Calculated properties

Task: estimate the AMSET without the carriers' screening of phonons (r2SCAN's bands fitted to HSE06's, with spin-orbit coupling) result for AgGaSeS (No. 9).
Answer: share of polar phonons in the pure crystal's scattering of electrons at 300 K 93 %, ratio of the best axis's peak power factor with electrons at 300 K by AMSET to the worst axis's at that doping 1.1, peak power factor with electrons at 300 K by AMSET along the best axis 3.3 μW/(cm K²), conductivity with 10¹⁹ electrons per cm³ at 300 K by AMSET 295 S/cm and mobility with 10¹⁹ electrons per cm³ at 300 K by AMSET 184 cm²/(V s)